DFT results

calcium nickel germanide Ca4Ni4Ge3 (Cmcm) | DFT (r2SCAN) | bulk elastic modulus 74 GPa
intermetallic TiNbAl (P63/mmc), sheared by +3.6% between the [11-20] and [1-100] axes | hybrid DFT (HSE06) | minimum optical phonon frequency ω_min at the Γ point (imaginary modes negative) 127.0 1/cm
intermetallic ZrTiTa2 (F-43m) | DFT (r2SCAN) | imaginary part of the interband dielectric function at 0.5 eV 67 | imaginary part of the interband dielectric function at 0.75 eV 43 | imaginary part of the interband dielectric function at 1 eV 38 | imaginary part of the interband dielectric function at 1.25 eV 28 | imaginary part of the interband dielectric function at 1.5 eV 15 | imaginary part of the interband dielectric function at 2 eV 10
actinium oxide Ac2O3 (C2/m), temperature: 300 | DFT (r2SCAN) | highest principal lattice thermal conductivity (LTC) at 300 K from an r2SCAN phonon BTE calculation 2.19 W/(m·K) | isotope-pure κph at T = 300 K, averaged over directions (BTE, r2SCAN) 1.67 W/(m·K) | τ_4ph⁻¹/τ_tot⁻¹ for heat-carrying modes (r2SCAN-BTE, T = 300 K) 16.5 % | cutoff MFP giving half of the total lattice thermal conductivity at 300 K by the BTE with the r2SCAN meta-GGA 10.8 nm | a-axis lattice thermal conductivity at 300 K (r2SCAN, phonon BTE) 1.39 W/(m·K) | κph(300 K) parallel to b from the Peierls–Boltzmann equation at the r²SCAN level 2.19 W/(m·K)
calcium zinc phosphide Ca3Zn2P4 (C2/m) | DFT-PBEsol | formation energy per atom -0.89 eV per atom
iron vanadium oxide Fe2V2O7 (C2/m) | r²SCAN+U | effective mass mn* for electrons 8° away from [10−1] 2.5 mₑ | me*[010] 6.6 mₑ | effective mass mn* for electrons 7° away from [101] 7.3 mₑ
AlSiSe3 (R-3) | DFT (r2SCAN) | calculated energy band gap 2.26 eV
Co4N (Pm-3m), Si substituting for Co (12-fold site), 1 in 28 | DFT-PBEsol | electronic density of states near the Fermi level (within about 0.4 eV) 1.174 states/eV per atom | spin polarization P close to the Fermi level -65.09 % | net spin magnetisation per cell 38.28 Bohr magnetons | maximum atom-resolved spin moment 1.911 Bohr magnetons
cuprite Cu2O, hydrogen at an interstitial site paired with hydrogen at an interstitial site | DFT (r2SCAN) | (+1/0) CTL above the VBM -0.06 eV
zinc gallium aluminum telluride ZnGaAlTe4 (I-4) | r²SCAN+rVV10 and r²SCAN | maximum squared thickness-shear coupling factor 0.2 % | maximum e31,f 0.09 C/m² | largest energy harvesting figure of merit e31,f²/ε 0.08 GPa
Ruddlesden–Popper Sr4Ti3O10 | r²SCAN+D3(BJ) | V/N 12.5 Å³ per atom
intermetallic BaPt4Al (F-43m) | hybrid DFT (HSE06) (remark: without LO-TO splitting) | maximum zone-center phonon frequency (no LO-TO splitting) 213 1/cm
intermetallic Y2Ni2Zn (C2/c) | DFT (r2SCAN) | nearest-neighbour Ni–Ni distance 2.38 Å | distance between the nearest nickel and zinc atoms 2.55 Å | distance between the nearest yttrium and nickel atoms 2.82 Å
lanthanum manganese iridium oxide La16MnIr7O48 (P-1) | hybrid DFT (HSE06) | calculated energy band gap 0.00 eV
I4/mmm In(110) on Pm-3n V3Ge(100) | r²SCAN+rVV10 | separation work 2.42 J m⁻² | closest atomic contact across the interface 2.71 Å | contact potential difference Φ(In) − Φ(V3Ge) 0.359 eV
Ti2FeIr2CuGa2 (P-4m2) | DFT (r2SCAN) (remark: metallic, and in good metals electrons carry most of the heat) | Pugh's ratio B/G 3.05 | longitudinal sound velocity 4.95 km s⁻¹ | transverse sound velocity 2.36 km s⁻¹ | mean sound speed 2.66 km s⁻¹ | Debye characteristic temperature 330 K | amorphous limit of the lattice thermal conductivity 0.94 W/(m·K)